Simulation summary

Formula, Space group, Functional, Re(ε) at 633 nm, "Optical dielectric constant (imaginary part, 633 nm)"
Ba2RhIr, Amm2, r2SCAN, 9.3, 17
Mn2C, P-31m, r2SCAN, 0.23, 19
YNi2, P6/mmm, r2SCAN, 2.7, 28
ScNb2Al4, I4/mmm, r2SCAN, 4.5, 19